C$_{12}$H$_{26}$Cl$_{2}$N$_{2}$O$_{4}$Pd (P$\bar{1}$, triclinic) / r²SCAN+rVV10 / first-order pressure coefficient of the electronic gap 34.1 meV/GPa / calculated volume deformation potential of the band gap a$_{V}$ -0.55 eV / calculated direct-gap volume deformation potential a$_{V}$ -0.74 eV / bulk modulus B 16.0 GPa
Ba$_{2}$ZnAs$_{2}$ (Cmc2$_{1}$, orthorhombic) / r²SCAN+rVV10 / first-order pressure coefficient of the electronic gap 20.6 meV/GPa / calculated volume deformation potential of the band gap a$_{V}$ -0.72 eV / calculated direct-gap volume deformation potential a$_{V}$ -1.34 eV / bulk modulus B 34.9 GPa
CaBe$_{2}$As$_{2}$ (P$\bar{3}$m1, trigonal) / r²SCAN / first-order pressure coefficient of the electronic gap -17.0 meV/GPa / calculated volume deformation potential of the band gap a$_{V}$ 1.28 eV / calculated direct-gap volume deformation potential a$_{V}$ 0.90 eV / bulk modulus B 75.3 GPa
Ag2HgGeTe2S2 (C2) / r²SCAN+rVV10 / first-order pressure coefficient of the electronic gap 135 meV/GPa / calculated volume deformation potential of the band gap a$_{V}$ -5.58 eV / calculated direct-gap volume deformation potential a$_{V}$ -5.24 eV / bulk modulus B 41.2 GPa
HfVSi$_{2}$O$_{7}$ (C2, monoclinic) / r²SCAN+U / first-order pressure coefficient of the electronic gap -26.0 meV/GPa / calculated volume deformation potential of the band gap a$_{V}$ 4.19 eV / calculated direct-gap volume deformation potential a$_{V}$ 4.23 eV / logarithmic derivative of the magnetic moment with respect to volume 0.05 / bulk modulus B 161 GPa
Ca$_{2}$CoIrO$_{6}$ (P2$_{1}$/c, monoclinic) / r²SCAN+U / first-order pressure coefficient of the electronic gap -10.5 meV/GPa / calculated volume deformation potential of the band gap a$_{V}$ 1.58 eV / calculated direct-gap volume deformation potential a$_{V}$ 1.61 eV / logarithmic derivative of the magnetic moment with respect to volume 0.27 / bulk modulus B 151 GPa
Ba2MgIn2As4 (C2/m) / r²SCAN+rVV10 / first-order pressure coefficient of the electronic gap -8.0 meV/GPa / calculated volume deformation potential of the band gap a$_{V}$ 0.36 eV / calculated direct-gap volume deformation potential a$_{V}$ -1.22 eV / bulk modulus B 45.0 GPa
Fe$_{15}$O$_{16}$ (P1, triclinic) / r²SCAN+U / first-order pressure coefficient of the electronic gap -15.4 meV/GPa / calculated volume deformation potential of the band gap a$_{V}$ 2.33 eV / calculated direct-gap volume deformation potential a$_{V}$ 2.29 eV / logarithmic derivative of the magnetic moment with respect to volume 0.11 / bulk modulus B 151 GPa
NaH$_{3}$Se$_{2}$O$_{6}$ (P2$_{1}$/c, monoclinic) / r²SCAN / first-order pressure coefficient of the electronic gap -37.8 meV/GPa / calculated volume deformation potential of the band gap a$_{V}$ 0.74 eV / calculated direct-gap volume deformation potential a$_{V}$ 0.08 eV / bulk modulus B 19.5 GPa
Al$_{2}$AsP (I$\bar{4}$2d, tetragonal) / r²SCAN / first-order pressure coefficient of the electronic gap -18.4 meV/GPa / calculated volume deformation potential of the band gap a$_{V}$ 1.53 eV / calculated direct-gap volume deformation potential a$_{V}$ 1.53 eV / bulk modulus B 83.1 GPa
GdCuS2 (P21/c) / r²SCAN / first-order pressure coefficient of the electronic gap 4.8 meV/GPa / calculated volume deformation potential of the band gap a$_{V}$ -0.40 eV / calculated direct-gap volume deformation potential a$_{V}$ -0.40 eV / logarithmic derivative of the magnetic moment with respect to volume 0.01 / bulk modulus B 83.7 GPa
NiMnV4O12 (C2) / r²SCAN+U / first-order pressure coefficient of the electronic gap -71.5 meV/GPa / calculated volume deformation potential of the band gap a$_{V}$ 4.41 eV / calculated direct-gap volume deformation potential a$_{V}$ 5.09 eV / logarithmic derivative of the magnetic moment with respect to volume -0.09 / bulk modulus B 61.6 GPa
ScO$_{2}$ (C2/m, monoclinic) / r²SCAN / first-order pressure coefficient of the electronic gap 17.3 meV/GPa / calculated volume deformation potential of the band gap a$_{V}$ -3.29 eV / calculated direct-gap volume deformation potential a$_{V}$ -3.00 eV / bulk modulus B 190 GPa
In$_{2}$TeSe (P$\bar{6}$m2, hexagonal) / r²SCAN+rVV10 / first-order pressure coefficient of the electronic gap 0.3 meV/GPa / calculated volume deformation potential of the band gap a$_{V}$ -0.01 eV / calculated direct-gap volume deformation potential a$_{V}$ -0.01 eV / bulk modulus B 23.4 GPa
AsS2 (P-1) / r²SCAN+rVV10 / first-order pressure coefficient of the electronic gap -71.9 meV/GPa / calculated volume deformation potential of the band gap a$_{V}$ 0.95 eV / calculated direct-gap volume deformation potential a$_{V}$ 0.96 eV / bulk modulus B 13.3 GPa
BaMoSbO6 (P312) / r²SCAN+U / first-order pressure coefficient of the electronic gap 2.9 meV/GPa / calculated volume deformation potential of the band gap a$_{V}$ -0.23 eV / calculated direct-gap volume deformation potential a$_{V}$ -0.44 eV / logarithmic derivative of the magnetic moment with respect to volume 0.10 / bulk modulus B 78.0 GPa